First-principles data

Calculations on Ag2CaLa (Fm-3m) with DFT-r2SCAN yield a volume of the conventional unit cell (16 atoms) of 421.3 Å³.
Calculations on LuTlSSe (P-6m2) with DFT-PBEsol yield a volume of the conventional unit cell (Z = 2) of 202.4 Å³ and a volume per atom of 25.30 Å³.
Calculations on MgZnO2 (P3m1) with DFT-PBE yield a volume of the conventional unit cell of 98.28 Å³ and a number of formula units Z of 2.
Calculations on YCu6Sb (P4/mmm) with optPBE-vdW yield a volume of the conventional unit cell of 129.0 Å³ and a number of formula units Z of 1.
With DFT-r2SCAN, we obtain for BNaO5Te (Cc) a volume of the conventional unit cell of 324.5 Å³ and a number of formula units Z of 4.
With PET-OMAD-S (machine-learned potential), we obtain for Ag2CdPbSe2Te2 (Fmm2) a volume of the conventional unit cell (Z = 4) of 984.9 Å³.
With vdW-DF3-opt2, we obtain for MgTe (F-43m) a volume of the conventional unit cell of 270.2 Å³ and a number of atoms in the cell of 8.
Calculations on GaNi4SnTi2 (P4/mmm) with DFT (LDA) yield a volume of the conventional unit cell of 103.2 Å³, a number of atoms in the cell of 8 and a volume per atom of 12.90 Å³.
With r2SCAN+rVV10, we obtain for Ga2GeTe (I-42d) a volume of the conventional unit cell (Z = 4) of 418.2 Å³.
With DFT-r2SCAN, we obtain for BaGe3Ni (Fmm2) a volume of the conventional unit cell of 405.2 Å³, a number of atoms in the cell of 20 and a volume per atom of 20.26 Å³.
Calculations on B4N3P (Pm) with DFT-HSE06 yield a volume of the conventional unit cell (Z = 1) of 57.82 Å³.
With DFT (LDA), we obtain for C2SiSn (P-4m2) a volume of the conventional unit cell of 50.40 Å³ and a number of formula units Z of 1.
Calculations on Be4CdSSe4 (Imm2) with PET-OMat-S (machine-learned potential) yield a volume of the conventional unit cell of 377.2 Å³, a number of formula units Z of 2 and a volume per atom of 18.86 Å³.
With B1WC, we obtain for Al2As3In2P (R3m) a volume of the conventional unit cell (hexagonal axes) of 585.6 Å³ and a number of atoms in the cell of 24.
With DFT-PBE, we obtain for CuLi6Si2 (P3m1) a volume of the conventional unit cell of 122.2 Å³ and a number of formula units Z of 1.
With DFT-HSE06, we obtain for Al2SrZn2 (P4/mmm) a volume of the conventional unit cell (Z = 1) of 104.2 Å³.
Calculations on FeSb2Se4 (C2/m) with r2SCAN+rVV10 yield a volume of the conventional unit cell (Z = 4) of 711.2 Å³.
With DFT-r2SCAN, we obtain for Ba2Ni7P4 (Pmn2_1) a volume of the conventional unit cell of 405.6 Å³ and a number of formula units Z of 2.
Calculations on As4CsKNa10 (C2/m) with MACE-MPA-0 (machine-learned potential) yield a volume of the conventional unit cell of 1040 Å³ and a number of atoms in the cell of 32.
Calculations on InPd6Zn5 (Cmmm) with DFT-r2SCAN yield a volume of the conventional unit cell of 348.7 Å³ and a number of formula units Z of 2.
With PET-OMat-S+D3(BJ) (machine-learned potential), we obtain for Al2Ga5InP8 (Cm) a volume of the conventional unit cell (32 atoms) of 667.1 Å³ and a volume per atom of 20.85 Å³.
Calculations on AcGaN (P4/nmm) with r2SCAN+rVV10 yield a volume of the conventional unit cell of 119.3 Å³ and a number of atoms in the cell of 6.
With DFT-HSE06, we obtain for magnesium molybdate (I4_1/a) a volume of the conventional unit cell (Z = 4) of 262.6 Å³ and a volume per atom of 10.94 Å³.
Calculations on Hf3S2Se10Ti3 (Cm) with rev-vdW-DF2 yield a volume of the conventional unit cell of 821.8 Å³ and a number of formula units Z of 2.